Compound  Space group  Method  Remark  Total spin moment [μB per formula unit]
K2Ag2TiS4  C222  r2SCAN+rVV10  -  0.00
Fe-Co-Ga compound FeCo<sub>4</sub>Ga<sub>5</sub>  P4/mmm  r2SCAN+rVV10  other calculations of this phase find no net moment  4.07
calcium nickel hydride (Ca<sub>2</sub>Ni<sub>2</sub>H<sub>3</sub>)  R-3m  DFT-r2SCAN  the magnetic order is undecided  0.1
Cu-Co-Al compound CuCoAl  P-62m  mBEEF  another spin order may be lower  0.95
Fe-Al compound Fe<sub>2</sub>Al  P-3m1  revTPSS  -  4.33
TaFeTe2  P3m1  r2SCAN+rVV10  another spin order may be lower  0.97
calcium gallium chloride (CaGaCl<sub>3</sub>)  R-3  vdW-DF3-opt2  -  0.00
ScCa<sub>4</sub>SbSe<sub>4</sub>  I4/m  vdW-DF3-opt2  -  0.00